Within r2SCAN with HSE06 band edges, Sb on Te's site in BaWTeO5F2 (P21/c) (in the growth that favours it most) is found to have an energy of defect formation with the Fermi level at the gap centre of 0.73 eV.
RbCdVF6 (Imma) was studied in r2SCAN+U, where its formation energy relative to the convex hull equals 23 meV per atom and its density ρ equals 4.31 g/cc.
The (0 1 0) surface of VAu (P2_1/m) (slab thickness = 5.5 Å) was studied in HSE06 hybrid DFT, where its calculated energy gap equals 0.00 eV.
Within DD-RSH-CAM, a neutral Te vacancy in CaTlTeI (R3m) (28-atom simulation cell) (remark: doubtful) is found to have a calculated largest gap near EF of 1.722 eV.
C14H20Cl2N2Na2O7S2 (C2) was studied in r2SCAN+rVV10, where its me* (⊥ bc) equals 3.8 m₀, its effective electron mass in the c direction equals 11 m₀ and its electron effective mass along b equals 13 m₀.
A disordered solid solution of Sc2Te1.5S1.5 (Fddd) was studied in r2SCAN+rVV10, where its volume per atom equals 25.2 Å^3/atom.
Cu2Ga2SeS3 (C2) was studied in HSE06 hybrid DFT, where its volume per atom equals 19.7 Å^3/atom.
Ti3NbZn4 (Pmmm) was studied in r2SCAN meta-GGA, where its ⟨V_Bader⟩(Ti) equals 12.0 Å3, its ⟨V_Bader⟩(Nb) equals 17.0 Å3 and its ⟨V_Bader⟩(Zn) equals 17.6 Å3.
FeB-type TiSi was studied in r2SCAN meta-GGA, where its formation energy equals -0.79 eV/atom. Experimentally, it has a formation enthalpy of -39.2 kcal/mol (orthorhombic).
ZrCu4 (I4/m) was studied in r2SCAN meta-GGA, where its absolute value of eQV_zz/h at the copper nucleus equals 11.0 MHz and its position of the highest-frequency peak in the copper NQR spectrum equals 5.71 MHz.
BaMnSnSe4 (Fdd2) was studied in r2SCAN+rVV10, where its maximum spin moment within an atomic sphere equals 4.27 μB, its average spin splitting within 1 eV below the valence band maximum equals 0.008 eV, its average spin splitting within 1 eV above the conduction band minimum equals 0.010 eV and its total energy of the lowest non-AM ordering minus that of the lowest AM ordering equals 0.1 meV per magnetic atom.
Within r2SCAN meta-GGA, Sr3Mg3Ga2 (Pnma) is found to have a formation energy relative to the convex hull of 61 meV per atom, a crystal binding energy relative to isolated atoms of 2.28 eV/atom and a density ρ of 3.26 g/cc.
Within r2SCAN meta-GGA, NiTiVS4 (Imma) is found to have a number of 3p electrons per sulfur atom in filled states of 4.7 and an occupied S 3p band centre relative to EF of -4.00 eV.
The (0 0 1) surface of Ca2Sb2S5 (P2_1/c) (top layer Sb, then S, Sb and S, from the bulk band edges) was studied in r2SCAN+rVV10, where its conduction band minimum below the vacuum level equals 3.63 eV.
Within r2SCAN meta-GGA, NaAg2InF6 (P2_1/c) is found to have an electron effective mass along b of 0.49 m₀, an electron effective mass at 17° from the a axis of 0.50 m₀ and an electron effective mass at 17° from c* of 0.51 m₀.
Within DD-RSH-CAM+SOC, CdHgZn2S4 (R3m) is found to have a calculated energy gap of 2.12 eV.